First-principles data

TiTaW2 (space group Cmm2); PET-OMAD-S (machine-learned potential); volume of the conventional unit cell 130.0 Å³; number of atoms in the cell 8; volume per atom 16.25 Å³
tetragonal Ca15MgGe16N32 (space group I-4); r2SCANh; volume of the conventional unit cell 1663 Å³; number of atoms in the cell 128
hexagonal ZrPdSn (space group P63/mmc); PET-OMAD-S (machine-learned potential); volume of the conventional unit cell (Z = 2) 111.8 Å³
Li2Pt3B (space group P4332); DFT-r2SCAN; volume of the conventional unit cell (Z = 4) 313.0 Å³
triclinic BaSi3P2S4 (space group P1); r2SCAN+rVV10; volume of the conventional unit cell (Z = 1) 220.3 Å³
monoclinic MgCu2In2S5 (space group Cm); DFT-HSE06; volume of the conventional unit cell (Z = 2) 436.0 Å³
orthorhombic Hf2CoPt3Si4 (space group C222); PET-OMat-S (machine-learned potential); volume of the conventional unit cell 305.6 Å³; number of formula units Z 2
tetragonal SrAuO2 (space group P4/mmm); PET-OMAD-S (machine-learned potential); volume of the conventional unit cell 59.05 Å³; number of atoms in the cell 4
rhombohedral Li3In2 (space group R-3m); PET-OMat-S (machine-learned potential); volume of the conventional unit cell (hexagonal axes) 285.4 Å³; number of formula units Z 3; volume per atom 19.03 Å³
tetragonal KRb3Cu2Au2Cl4Br8 (space group P-4m2); DFT-HSE06; volume of the conventional unit cell 634.2 Å³; number of formula units Z 1
cubic IrSi (space group Pm-3m); PET-OMat-S (machine-learned potential); volume of the conventional unit cell (Z = 1) 27.09 Å³; volume per atom 13.54 Å³
tetragonal Ca2PtPb (space group P4/mmm); DFT (LDA); volume of the conventional unit cell (4 atoms) 93.56 Å³
rock-salt GaN; PBE+D2; volume of the conventional unit cell 76.60 Å³; number of formula units Z 4
orthorhombic AlTaO4 (space group Cmc21); PET-OMat-S (machine-learned potential); volume of the conventional unit cell 293.8 Å³; number of atoms in the cell 24
alpha-BeSO4; DFT-r2SCAN; volume of the conventional unit cell 139.7 Å³; number of formula units Z 2
orthorhombic SiC (space group Pmn21); DFT-r2SCAN; volume of the conventional unit cell (24 atoms) 251.0 Å³
tetragonal Li3CoAl (space group P4mm); DFT-PBE; volume of the conventional unit cell (20 atoms) 318.2 Å³
tetragonal LiScO2 (space group I41/amd); DFT-r2SCAN; volume of the conventional unit cell (16 atoms) 161.9 Å³
hexagonal YZnTl (space group P63mc); DFT-PBE; volume of the conventional unit cell (Z = 2) 140.6 Å³; volume per atom 23.44 Å³
monoclinic KOH (space group P21/c); DFT-PBE; volume of the conventional unit cell (Z = 4) 172.9 Å³
tetragonal InSc2CSn (space group P4/mmm); DFT-r2SCAN; volume of the conventional unit cell (Z = 1) 95.44 Å³; volume per atom 19.09 Å³
rhombohedral perovskite CsGeCl3; vdW-DF2; volume of the conventional unit cell (hexagonal axes, Z = 3) 508.5 Å³
hexagonal HfAuAl (space group P63/mmc); WC; volume of the conventional unit cell 106.5 Å³; number of formula units Z 2; volume per atom 17.74 Å³
orthorhombic Li2CuP2 (space group Immm); DFT-r2SCAN; volume of the conventional unit cell 146.3 Å³; number of formula units Z 2
tetragonal In2GaAsSb2 (space group P-4m2); DFT-HSE06; volume of the conventional unit cell 367.5 Å³; number of formula units Z 2
tetragonal LaCu2Ge2 (space group I4/mmm); DFT-r2SCAN; volume of the conventional unit cell 180.8 Å³; number of formula units Z 2; volume per atom 18.08 Å³
rhombohedral CmBN2 (space group R-3c); DFT-r2SCAN; volume of the conventional unit cell (hexagonal axes) 858.2 Å³; number of atoms in the cell 72
tetragonal CrAu2Pd (space group P4/mmm); DFT (LDA); volume of the conventional unit cell (Z = 1) 60.78 Å³; volume per atom 15.19 Å³
orthorhombic AuAlTi2O6 (space group Pmm2); MACE-MPA-0 (machine-learned potential); volume of the conventional unit cell (10 atoms) 143.6 Å³
Sb (space group Im-3m); SevenNet-0 (machine-learned potential); volume of the conventional unit cell 54.19 Å³; number of atoms in the cell 2; volume per atom 27.09 Å³
hexagonal NaSnSb (space group P63mc); DFT-PBEsol; volume of the conventional unit cell (6 atoms) 185.6 Å³
Rb4Pu3SbTe8 (space group R-3m); r2SCAN+rVV10; volume of the conventional unit cell (hexagonal axes) 1833 Å³; number of formula units Z 3